DFT results

- Al₄GaN₅ [I4̄m2, #119]: OFR2 unit cell volume (20 atoms) 213.4 Å³, volume per atom 10.67 Å³
- CaAlAsO [P6₃mc, #186]: MACE-MPA-0+D3(BJ) (machine-learned potential) unit cell volume 145.1 Å³, number of atoms in the cell 8, volume per atom 18.14 Å³
- Y₅Ir₄Pd [P4/mmm, #123]: DFT (r2SCAN) unit cell volume 202.2 Å³, number of formula units Z 1
- AgAsSe₂ [R3m, #160]: DFT (LDA) unit cell volume (hexagonal axes) 243.7 Å³, number of atoms in the cell 12
- Rb₂SeCl₆ [Fm3̄m, #225]: r2SCAN+rVV10 unit cell volume 976.7 Å³, number of formula units Z 4, volume per atom 27.13 Å³
- Sc₅Hf₃O₈ [R3̄m, #166]: DFT (r2SCAN) unit cell volume (hexagonal axes) 544.9 Å³, number of formula units Z 3
- BaGa₂SiS₆ [P1, #1]: DFT (PBE) unit cell volume (Z = 1) 239.3 Å³
- ZnSnO₃ [C2/m, #12]: MACE-MPA-0+D3(BJ) (machine-learned potential) unit cell volume (20 atoms) 249.4 Å³